DFT results

ordered Hf1.5Zr2.5C2SO (No. 6) by MACE-MPA-0 (machine-learned potential) => formation energy from the elements -1.57 eV atom⁻¹
Mg9ZnIn2 (P4/mmm) by DFT (r2SCAN) => Bader volume averaged over Mg sites 11.8 Å3, Bader volume averaged over Zn sites 41.7 Å3, Bader volume averaged over In sites 54.5 Å3